Simulation summary

At the r2SCAN+rVV10 with HSE06 band edges level, the As_Se defect in tetragonal Cu2MoSe4 [P-42m] shows an E(0/+) - E_VBM of 0.14 eV, an E_CBM - E(0/+) of 1.21 eV, an E(-/0) - E_VBM of 0.88 eV and an E_CBM - E(-/0) of 0.47 eV.